Calculated properties

With DFT-r2SCAN, we obtain for GaIn4P2As3 (R3m) a unit-cell volume (hexagonal axes) of 786.8 Å³ and a number of formula units Z of 3.